Formula; Symmetry; Functional; Result
ordered Al0.5Ga0.5F3; R-3, No. 148; GGA-PBE; static dielectric constant ε0 5.8
MgAgTlCl6; P312, No. 149; r²SCAN; "m*_DOS,e 0.66 m0; electron effective mass in the lightest direction 0.67 m0; heaviest principal electron mass 0.73 m0; energy of the next band above the CBM at the same k-point, relative to the CBM 3.59 eV; r²SCAN hole DOS mass mdh 10.02 m0; smallest principal effective mass of holes 2.25 m0"